Computed values

According to DFT-r2SCAN, ordered PbS₀.₂₅Se₀.₂₅Te₀.₅ (space group Pmm2) has a unit cell volume (8 atoms) of 252.2 Å³.

According to BEEF-vdW, Mo5RuAgAl (space group Pmm2) has a unit cell volume of 124.9 Å³ and a number of atoms in the cell of 8.